zirconium orthogermanate [P-4m2, no. 115] by LDA => cell volume (6 atoms) 61.50 Å³
AuCuInGaTe4 [I-4] by r2SCAN => cell volume 482.4 Å³, number of atoms in the cell 16
tin(IV) oxide [P3_121, no. 152] by PBE => cell volume (Z = 3) 166.0 Å³, volume per atom 18.44 Å³
Cu2RuTe3 (copper ruthenium telluride) [Pca2_1, no. 29] by r²SCAN+rVV10 => cell volume 1453 Å³, number of formula units Z 12, volume per atom 20.18 Å³
MgAuP (magnesium gold phosphide) [P6_3/mmc, no. 194] by r2SCAN => cell volume 109.0 Å³, number of atoms in the cell 6
Ge4S5 [C2/m, no. 12] by r²SCAN+rVV10 => cell volume (18 atoms) 353.5 Å³
Hf2RhNiCu2Al2 [P-4m2, no. 115] by SG4 => cell volume 116.0 Å³, number of atoms in the cell 8
Sc6In2CN [Fm-3m] by PBE => cell volume (40 atoms) 734.1 Å³
NaLi(BF4)2 [P-3m1, no. 164] by PBE => cell volume 147.2 Å³, number of atoms in the cell 12, volume per atom 12.27 Å³
KZnBe3F9 (potassium zinc beryllium fluoride) [P-6c2, no. 188] by r2SCAN => cell volume 359.8 Å³, number of atoms in the cell 28, volume per atom 12.85 Å³
MgZn2Te3 (magnesium zinc telluride) [P3m1, no. 156] by MACE-MPA-0 (machine-learned potential) => cell volume (6 atoms) 188.6 Å³
MgY2CrB (magnesium yttrium chromium boride) [P4/mmm, no. 123] by MACE-MPA-0 (machine-learned potential) => cell volume 107.5 Å³, number of formula units Z 1, volume per atom 21.49 Å³
gold [Im-3m, no. 229] by PBEsol => cell volume 34.09 Å³, number of atoms in the cell 2, volume per atom 17.05 Å³
intermetallic HgZn2In [F-43m, no. 216] by PBE => cell volume 349.2 Å³, number of atoms in the cell 16
NaMn3Ge4O12 [Im-3, no. 204] by r2SCAN => cell volume (40 atoms) 386.8 Å³
SiGe [R-3m, no. 166] by MS2 => cell volume (hexagonal axes) 256.6 Å³, number of formula units Z 6
Mg2Cd4S3Se3 [Cm] by MACE-MPA-0 (machine-learned potential) => cell volume (24 atoms) 512.5 Å³
HfZrSiGeO8 [I-4m2, no. 119] by PBE => cell volume 279.1 Å³, number of formula units Z 2
BaAu3Ga [I4mm] by SevenNet-l3i5 (machine-learned potential) => cell volume 244.6 Å³, number of atoms in the cell 10
intermetallic La2Ag [P4/mmm, no. 123] by r2SCAN => cell volume 185.5 Å³, number of atoms in the cell 6
Cu6MnTaSe8 [F-43m] by HSE06 => cell volume (Z = 4) 1499 Å³, volume per atom 23.42 Å³
uranium(III) oxide [P-3m1, no. 164] by r2SCAN => cell volume 75.70 Å³, number of atoms in the cell 5
B2 ruthenium monoaluminide [Pm-3m, no. 221] by r²SCAN+SOC => cell volume (2 atoms) 26.58 Å³, volume per atom 13.29 Å³
C4H5NO3 [P212121] by rVV10 => cell volume (52 atoms) 471.6 Å³
Rb2KAgF6 (rubidium potassium silver fluoride) [I4/m, no. 87] by r2SCAN => cell volume 368.6 Å³, number of atoms in the cell 20, volume per atom 18.43 Å³
ilmenite-type zinc tin trioxide [R-3, no. 148] by PET-OMat-S (machine-learned potential) => cell volume (hexagonal axes) 357.8 Å³, number of atoms in the cell 30
PbHf3O7 (lead hafnium oxide) [P2_1/m, no. 11] by SevenNet-l3i5+D3(BJ) (machine-learned potential) => cell volume 320.1 Å³, number of atoms in the cell 22
YSeI [Pmmn, no. 59] by r²SCAN+rVV10 => cell volume (Z = 2) 210.7 Å³
Ba4ZnIr3O12 (barium zinc iridium oxide) [R-3m, no. 166] by r2SCAN => cell volume (hexagonal axes, Z = 3) 834.6 Å³, volume per atom 13.91 Å³
intermetallic Ca3Ag4Sn2 [C2/m, no. 12] by r2SCAN => cell volume 438.7 Å³, number of formula units Z 2
intermetallic RuIr4Co3 [P4/mmm, no. 123] by PBEsol => cell volume (Z = 1) 100.6 Å³, volume per atom 12.57 Å³
intermetallic Ru6Ir [P-3m1, no. 164] by PBEsol => cell volume (14 atoms) 188.0 Å³